formula	symmetry	theory	result
Na2CrF4	No. 14	r2SCAN+U	energy above the convex hull 68 meV atom⁻¹; density ρ 3.26 g/cc
CsCuCdO2	No. 13	r²SCAN	energy above the convex hull 46 meV atom⁻¹; E_coh 3.37 eV/atom; density ρ 5.73 g/cc
Cs3Pb2Cl4F3	No. 44	r2SCAN+rVV10	energy above the convex hull 71 meV atom⁻¹; E_coh 3.64 eV/atom; density ρ 4.50 g/cc; formation energy per atom including spin-orbit coupling -2.218 eV/atom
CaSnSe2	No. 166	r2SCAN+rVV10	energy above the convex hull 73 meV atom⁻¹; E_coh 4.11 eV/atom; density ρ 4.91 g/cc; formation energy per atom including spin-orbit coupling -1.327 eV/atom